TiFe2Zn [P4/mmm] by r²SCAN -> plasma energy ħω_p 4.56 eV, root-mean-square Fermi velocity 4.31 ×10⁵ m/s, λ × ρ0 11.2 ×10⁻¹⁶ Ω m², min. plasma freq. 4.05 eV, ħω_p (max) 5.44 eV, ρλ product along the best axis 8.38 ×10⁻¹⁶ Ω m²